Calculated properties

## PtCuAl2 (Imm2)
r²SCAN results
unit cell volume: 112.7 Å³
number of formula units Z: 2